Calculated properties

At the r2SCAN level, Cs2ThI3Cl3 (space group Pmn21) shows a unit cell volume of 803.9 Å³ and a number of atoms in the cell of 18.